We ran MACE-MPA-0 (machine-learned potential) on CoFe₃MnSc (space group No. 160) and found that its unit cell volume (hexagonal axes, 18 atoms) is 242.4 Å³.
When cubic perovskite F₃FeRb is calculated with DFT (PBEsol) (remark: not the ground state), the unit cell volume (Z = 1) is 70.62 Å³.
We ran rigid-ion Morse (force field) on distrontium stannate (Sr₂SnO₄) (space group No. 138) (remark: doubtful) and found that its conventional cell volume (Z = 4) is 420.7 Å³.
When K2Pb2Si2O7 (space group P-3) is calculated with DFT (PBE), the conventional cell volume (13 atoms) is 223.6 Å³.
When wurtzite silver monoiodide is calculated with DFT (PBEsol), the unit cell volume is 134.1 Å³, the number of formula units Z is 2 and the volume per atom is 33.52 Å³.
When NbO-type molybdenum mononitride is calculated with DFT (PBEsol), the volume of the unit cell (6 atoms) is 67.62 Å³.
When CoKN₃U (space group No. 11) is calculated with DFT (r2SCAN), the unit cell volume (Z = 2) is 203.2 Å³.
We ran DFT (PBE) on bunsenite (nickelous oxide) and found that its cell volume V is 73.68 Å³ and its number of atoms in the cell is 8.
We ran DFT (r2SCAN) on Ge2Si3C3 (space group Pm) and found that its unit cell volume is 104.1 Å³ and its number of atoms in the cell is 8.
We ran DFT (r2SCAN) on Cd₂MgO₆Os (space group No. 14) and found that its volume of the conventional unit cell (Z = 2) is 226.0 Å³.
When thortveitite-type lutetium disilicate is calculated with SCAN+rVV10, the cell volume (22 atoms) is 273.2 Å³.
When Ag₄BPt₅ (space group No. 157) is calculated with DFT (r2SCAN), the volume of the conventional unit cell (20 atoms) is 304.8 Å³.
We ran DFT (PBEsol) on BaNb₂O₆Sr (space group No. 225) and found that its cell volume (40 atoms) is 531.4 Å³.
We ran r²SCAN+rVV10 on La₂O₇W (space group No. 2) and found that its unit cell volume (60 atoms) is 795.0 Å³.
When B2 GaRu is calculated with DFT (PBE), the unit-cell volume (Z = 1) is 27.79 Å³ and the volume per atom is 13.89 Å³.
When Zr3Pd4Bi4 (space group I-42m) is calculated with HISS, the volume of the unit cell (22 atoms) is 524.3 Å³.
We ran DFT (r2SCAN) on Mo3ZnGa2B3 (space group Cmcm) and found that its unit cell volume (Z = 4) is 416.9 Å³ and its volume per atom is 11.58 Å³.
When KGaGeS4 (space group I-4) is calculated with vdW-DF2, the volume of the unit cell is 389.3 Å³ and the number of formula units Z is 2.
We ran DFT (PBE) on Sc2TeO6 (space group P42/mnm) and found that its volume of the conventional unit cell (Z = 2) is 218.5 Å³.
When O₆RuSr₂Tl (space group No. 12) is calculated with DFT (r2SCAN), the unit cell volume (20 atoms) is 272.8 Å³ and the volume per atom is 13.64 Å³.
When CuPSr (space group No. 194) is calculated with DFT (r2SCAN), the volume of the conventional unit cell (6 atoms) is 124.1 Å³ and the volume per atom is 20.69 Å³.
When ScZnIn2 (space group P4/mmm) is calculated with AM05, the cell volume V (Z = 1) is 79.02 Å³.
When GeSi2N4 (space group P21/m) is calculated with SevenNet-l3i5 (machine-learned potential), the conventional cell volume is 157.8 Å³ and the number of formula units Z is 2.
We ran DFT (PBEsol) on AlCo₂Si₂ (space group No. 164) and found that its volume of the conventional unit cell (Z = 1) is 60.21 Å³.
We ran DFT (r2SCAN) on CaCu5-type Fe₅Gd and found that its volume of the conventional unit cell (6 atoms) is 90.78 Å³.
We ran hybrid DFT (HSE06) on Ga₂TiZn (space group No. 123) and found that its conventional cell volume (Z = 1) is 60.05 Å³ and its volume per atom is 15.01 Å³.
When Cd₂SeTe₃Zn₂ (space group No. 25) is calculated with DFT (r2SCAN), the unit cell volume is 241.4 Å³ and the number of formula units Z is 1.
We ran DFT (r2SCAN) on Na3CuMgMo3O12 (space group Ia-3) and found that its volume of the unit cell (160 atoms) is 2066 Å³.
When Ga₂Ge₂Na (space group No. 164) is calculated with DFT (PBE), the unit cell volume is 115.4 Å³ and the number of atoms in the cell is 5.
We ran DFT (PBE) on AlInP₂ (space group No. 115) and found that its unit-cell volume is 93.62 Å³ and its number of formula units Z is 1.
When Cd3Ga2SnO8 (space group Cm) is calculated with DFT (LDA), the unit cell volume (Z = 2) is 348.9 Å³.
We ran PET-OMat-S (machine-learned potential) on L12 NbRh₃ and found that its unit cell volume is 59.25 Å³ and its number of atoms in the cell is 4.